DFT results

crystal, space group, system, functional, remark, result
CrV2O6, P42/mnm, -, r²SCAN+U, -, DOS at EF 0.084 per eV per atom
AgCuCdSiTe4, I-4, -, r²SCAN+SOC, "The undoped crystal's own electrons and holes change the coefficient by 10 μV/K or more up to 10¹⁸ per cm³ at 600 K and up to 10¹⁹ at 900 K, and the second set's often at heavier doping and lower temperature too. Those values, of which some even have their sign reversed, hang on the gap, and on giving electrons and holes the same relaxation time. r2SCAN usually makes a gap too narrow. HSE06 gives these bands a gap of 0.96 eV", σ/τ at zero doping and T = 300 K 5.8e-05 ×10¹⁸ per Ω m s; σ/τ at zero doping and T = 600 K 0.023 ×10¹⁸ per Ω m s; σ/τ at zero doping and T = 900 K 0.23 ×10¹⁸ per Ω m s
Pd6Ga8Al, R-3, "(0001) surface, 10.3 Å film", DFT-PBEsol, -, electron work function 4.4 eV
1L-HfSe2/Pt(100), -, -, r²SCAN+rVV10 with HSE06 band edges, "the sheet didn't stay whole; this method failed a lab check: a barrier's change between two contacts, against spectra", ΦBn 0.788 eV; ΦBp 0.348 eV
VMnC, P4/nmm, "double counting: fixed, bands: pbesol, kelvin: 600", PBEsol+DMFT at 600 K with a fixed double counting, -, magnetic-ion contribution to the states at the poorer edge of the DMFT gap (0 if there is no gap or a wide band sets it) 0.00 %
Cs2SnP2Se6, P21/c, -, AM05, -, formation enthalpy -0.6 eV atom⁻¹
Sn4As6P, Cc, -, DFT-HSE06, -, computed bandgap energy 0.0 eV
Zr6RuPt, I4/mmm, -, DFT-r2SCAN, -, orbital-resolved DOS at EF for Zr 4d (eV⁻¹ per Zr atom) 0.90; orbital-resolved DOS at EF for Ru 4d (eV⁻¹ per Ru atom) 0.94; orbital-resolved DOS at EF for Pt 5d (eV⁻¹ per Pt atom) 0.48
SrPdAl3, Pnma, -, DFT-r2SCAN, -, "Drude plasma frequency 3.55 eV; rms band velocity at the Fermi level 5.40 ×10⁵ m/s; ρ0λ product 22.7 ×10⁻¹⁶ Ω m²; lowest plasma frequency ωp 2.69 eV; ωp,max 4.54 eV; product of bulk resistivity and mean free path (ρ0λ) along the optimal axis 14.9 ×10⁻¹⁶ Ω m²"
CaPd4Sn6, I-42m, -, DFT-r2SCAN, -, Pd 4d electron count per atom (filled states) 9.4; DOS-weighted average of E − EF over occupied Pd 4d states -3.88 eV; Sn 5s electron count per atom (filled states) 1.5; DOS-weighted average of E − EF over occupied Sn 5s states -7.56 eV; Sn 5p electron count per atom (filled states) 2.6; DOS-weighted average of E − EF over occupied Sn 5p states -3.24 eV
Yb3P6O6N8, P-3, at 600 K, DFT-r2SCAN, -, phonon thermal conductivity 1.2 W m⁻¹ K⁻¹; phonon thermal conductivity of the isotopically pure crystal 1.3 W m⁻¹ K⁻¹; κ_lat (grain size 100 nm) 1.2 W m⁻¹ K⁻¹; thermal diffusivity α (lattice only) 0.41 mm²/s; ρc_v 3.05 MJ/(m³ K); heat-capacity-weighted anharmonic linewidth-to-frequency ratio in percent 7.9
zinc-blende GeSi, -, "Si-site W, Δμ at the growth limit of lowest defect ΔHf", r²SCAN with HSE06 band edges, further charges may be stable, E_form at the VBM (q = -1) 5.59 eV; E_form at the VBM (q = -2) 7.03 eV
ScCu7O12, Im-3, +3% biaxial strain in the (110) plane, optPBE-vdW, -, computed bandgap energy 0.0 eV
SnPtSSe3, P3m1, +2.25% shear strain between [0001] and [11-20], r²SCAN+D3(BJ), -, mean nearest-neighbour distance 2.569 Å; min. Pt–1NN distance 2.441 Å; distance from Pt to its farthest first-shell neighbor 2.502 Å
TiAu2Zn2, Cmcm, -, DFT-r2SCAN, -, "ε″ (interband, 3 eV) 15; ε″ (interband, 5 eV) 9.4"
Na2GeOS2, Cmc21, -, r²SCAN+SOC, -, valence-band spin splitting Δv 0.00 meV; conduction-band spin splitting 0.00 meV
Mg2CdZn2Se5, Imm2, "Se-site Sb (next to 3 Mg and 1 Zn), dopant: Sb, 10%", DFT-PBEsol, doubtful, net μ_spin per cell 0.333 Bohr magnetons; maximum spin magnetic moment on a single atom 0.076 Bohr magnetons
CaMnO2, Fd-3m, -, r²SCAN+U, -, "K/μ 2.05; longitudinal sound velocity vL 7.21 km/s; shear-wave speed cs 3.92 km/s; average elastic wave velocity vm 4.37 km/s; T_Debye 564 K; κL,min 1.6 W m⁻¹ K⁻¹"
MgPdF6, P-31c, temp. 600 K, DFT-r2SCAN, -, cubic anharmonic force as a percentage of the harmonic force at classical thermal displacements 23; percentage of the inverse lifetime of heat-carrying phonons due to four-phonon collisions 13; wave-like tunneling share of κL in percent 15
Sc2Fe3Ru, P63/mmc, -, DFT-r2SCAN, -, shear elastic modulus 63 GPa
A-site-ordered perovskite BiCu3Cr4O12, -, -, r²SCAN+U, -, computed fundamental gap including spin–orbit effects 0.00 eV
InGaZnO4, P2/m, "In vacancy, an ordered alloy", DFT-r2SCAN, the host may rearrange around v_In(0), metastable (0/−) thermodynamic transition level above the valence band edge 0.08 eV
CrPSe3S, C2/m, -, r²SCAN+rVV10, -, antiferromagnetic-to-paramagnetic transition temperature 68 K; mean-field estimate of the ordering temperature 165 K; Weiss constant θ 165 K; magnon bandwidth W 60 meV
Ti2Te3, Pbcn, "double counting: fixed, bands: pbesol, kelvin: 600", PBEsol+DMFT at 600 K with a fixed double counting, -, magnetic-ion contribution to the states at the poorer edge of the DMFT gap (0 if there is no gap or a wide band sets it) 0.00 %